Calculated properties

r²SCAN+rVV10 run on Cs3S4I9 (space group P2) finished: cell volume = 1471 Å³, number of formula units Z = 2
PET-OMAD-S (machine-learned potential) run on InPO4 (indium phosphate) (space group I41/amd) finished: cell volume (Z = 4) = 265.9 Å³
r²SCAN run on CsYBiH (space group P3m1) finished: cell volume = 155.1 Å³, number of formula units Z = 1
r²SCAN+rVV10 run on C11H12O6 (space group P-1) finished: cell volume = 506.3 Å³, number of formula units Z = 2
PET-OMat-S+D3(BJ) (machine-learned potential) run on K2MgFeF6 (space group C2/m) finished: cell volume (20 atoms) = 275.6 Å³
r²SCAN+rVV10 run on CuMgInTe3 (space group I-42d) finished: cell volume (Z = 8) = 1487 Å³
HSE06 run on Sr2AgCd (space group P21/m) finished: cell volume (Z = 2) = 278.2 Å³
r²SCAN+D3(BJ)-ATM run on Ba3Sr3AsP2Br3 (space group Cm) finished: cell volume (24 atoms) = 829.7 Å³
PBEsol run on InAlSb2 (space group P3m1) finished: cell volume = 127.4 Å³, number of atoms in the cell = 4
vdW-DF-cx run on dimorphite (tetraarsenic trisulfide) finished: cell volume (28 atoms) = 708.4 Å³
r²SCAN run on Ni7Zn (space group Fm-3m) (remark: doubtful) finished: cell volume (Z = 4) = 344.2 Å³
r²SCAN+rVV10 run on K6Hg3PbSn2 (space group Cmcm) finished: cell volume (48 atoms) = 1677 Å³, volume per atom = 34.93 Å³
HSE03 run on ZrHfNbN3 (space group P3m1) finished: cell volume = 67.92 Å³, number of atoms in the cell = 6
r²SCAN run on NpRu2Si2 (space group I4/mmm) finished: cell volume (Z = 2) = 168.2 Å³
MACE-MPA-0 (machine-learned potential) run on Mg3Co4Ga (space group P4/mmm) finished: cell volume (8 atoms) = 108.4 Å³
r²SCAN+U run on Ba2VO4 (space group P21/c) finished: cell volume (28 atoms) = 485.2 Å³
r²SCAN run on Mo6ZnSi (space group Pm-3) finished: cell volume = 117.9 Å³, number of atoms in the cell = 8, volume per atom = 14.74 Å³
r²SCAN run on PaCo2SiC (space group Cmcm) finished: cell volume (Z = 4) = 262.2 Å³
MACE-MPA-0 (machine-learned potential) run on ScRh5 (space group P6/mmm) finished: cell volume (6 atoms) = 99.81 Å³
PET-OMat-S (machine-learned potential) run on Cu7Co (space group I4/mmm) finished: cell volume (Z = 2) = 186.6 Å³
r²SCAN+SOC run on WC-type zirconium monosulfide finished: cell volume = 35.80 Å³, number of atoms in the cell = 2
r²SCAN run on Ru3Au5 (space group Cmcm) finished: cell volume = 2563 Å³, number of formula units Z = 20, volume per atom = 16.02 Å³
SevenNet-l3i5 (machine-learned potential) run on Rb3CoH6 (space group Fm-3m) finished: cell volume (40 atoms) = 656.3 Å³
PBEsol+D3 run on RbLiGeF6 (space group P312) finished: cell volume (9 atoms) = 135.1 Å³